| Crystal | Space group | Case | Theory | Remark | Result | measured |
|---|---|---|---|---|---|---|
| LiCu₃O₂ (lithium copper oxide) | Ibam | - | HSE06 | - | calculated least direct gap 1.88 eV; calculated band gap with spin-orbit coupling 1.86 eV | - |
| X2 phase YSO | - | As_Si defect, growth conditions most conducive to defect formation | r2SCAN with HSE06 band edges | - | formation energy with Fermi level at valence band top (charge +1) -2.65 eV; formation energy with Fermi level at valence band top (charge 0) 1.82 eV; formation energy with Fermi level at valence band top (charge -1) 5.45 eV; formation energy with Fermi level at valence band top (charge -2) 11.08 eV; formation energy with Fermi level at valence band top (charge -3) 15.97 eV | - |
| AgMnAuO₄ (silver manganese gold oxide) | Imma | - | r2SCAN+U | - | calculated band gap 0.48 eV | - |
| H₂Mn₂O₃ | P-3m1 | - | rev-vdW-DF2+SOC | not the ground state | calculated band gap 0.00 eV | - |
| triuranium octaoxide | P-31m | - | r2SCAN | - | energy of formation -3.27 eV/atom | U3O8 (Amm2): formation enthalpy = -3536 kJ/mol (298 K, combustion calorimetry) |
| Ba3Ga2Al4 | C2/m | - | r2SCAN | - | elastic constant (C46) -6.3 GPa | - |
| Nb₂FeSi₂ (niobium iron silicide) | C2/m | - | r2SCAN | - | elastic constant (C46) -2.3 GPa | - |
| amorphous As₁₃Te₃₁Se₅₆ | - | - | r2SCAN with HSE06's shift | a learned potential made the glass | refractive index at 1550 nm 3.565 | - |
| alpha-AgCuPO₄ | - | - | r2SCAN | - | electron density of states mass 19 m_e; effective density of conduction states at 300 K 2e+21 per cm³; distance to the next conduction band of its spin 0.00 eV; hole mass 16 m_e; hole density of states mass 19 m_e; effective density of valence states at 300 K 2e+21 per cm³ | - |
| Cu₃AsS₂Se₂ | Fmm2 | biaxially strained by +2.4% in the (100) plane, cell otherwise fixed | PBEsol | - | density of states within about 0.2 eV of the Fermi level 0.360 states/eV per atom; energy relative to the unstrained cell 11.51 meV/atom; mean in-plane stress, positive in tension 3.848 GPa | - |
| Zr-V-Zn compound Zr₃VZn₈ | R3m | - | r2SCAN | - | states at the Fermi level per eV per atom of its element (Zr 4d) 0.74; states at the Fermi level per eV per atom of its element (V 3d) 0.49; states at the Fermi level per eV per atom of its element (Zn 3d) 0.010 | - |
| Co7Rh3 | C2/m | - | r2SCAN | - | magnetisation 1.62 T; spin polarisation at Fermi level -63 % | - |
| NbMo₄Si₃ (niobium molybdenum silicide) | I4/mcm | (112) surface plane | r2SCAN | - | surface energy 2.34 J/m2 | - |
| CeY3Ru3 | R3m | - | r2SCAN | - | resistivity times mean free path along worst axis 22.7 ×10⁻¹⁶ Ω m² | - |
| Ba2AuN | R-3m | - | r2SCAN+rVV10 | - | shear modulus 18.7 GPa; Young's modulus 49.1 GPa; Poisson ratio 0.31; density 7.32 g/cm³; hydrostatic bulk modulus 42.7 GPa; universal anisotropy index 1.6 | - |
| CuMg₂GaSe₄ (copper magnesium gallium selenide) | I-42m | - | r2SCAN+rVV10 | - | density 4.35 g/cm³; energy above competing phases 42 meV/atom; cohesive energy 3.68 eV/atom | - |
| rocksalt ScSe | #225 | Na replacing Sc, 1 of 16 replaced | r2SCAN | - | lattice constant a 5.477 Å; mean distance from the doped site to its 6 nearest neighbours 2.777 Å; change in volume per atom 0.886 % | - |
| NiRhZnGe (nickel rhodium zinc germanide) | I-4m2 | - | r2SCAN | - | calculated band gap 0.00 eV | - |
| Sc3RhGaAl2Ge2 | Amm2 | - | r2SCAN | - | plasma energy 2.7 eV; root mean square Fermi speed 0.41 ×10⁶ m/s; coupling weighted logarithmic mean phonon energy 22 meV; coupling weighted root mean square phonon energy 24 meV; lambda times mean square phonon energy 170 meV²; phonon energy below which half of lambda lies 23 meV | - |
| Au₂SnP₂ (gold tin phosphide) | Cmcm | - | r2SCAN | - | mean Bader charge (Au) -0.31 e; mean Bader charge (Sn) 0.49 e; mean Bader charge (P) 0.07 e | - |
| FrAgF₅ (francium silver fluoride) | Immm | - | r2SCAN | - | electron mass (along a) 0.049 m_e; electron mass (along c) 11 m_e; electron mass (along b) 36 m_e | - |
| Ga₄AlN₂As₃ | R3m | - | PET-MAD-S 1.6 (machine-learned potential) | without LO-TO splitting | top optical phonon 704 cm-1 | - |
| Pnma PrScO3(100) on F-43m GaAs(110) | - | - | r2SCAN+rVV10 with HSE06 band edges | 4f levels left out | valence offset (film less substrate) -3.26 eV; conduction offset (film less substrate) 1.50 eV | - |
| Rb2RhAgH6 | P-3m1 | - | r2SCAN | - | field gradient Vzz (Ag) -21.0 ×10²¹ V/m²; field gradient's asymmetry (Ag) 0.00; field gradient Vzz (H) 0.97 ×10²¹ V/m²; field gradient's asymmetry (H) 0.08; quadrupole coupling size (H) 0.067 MHz; highest NQR line (H) 0.052 MHz | - |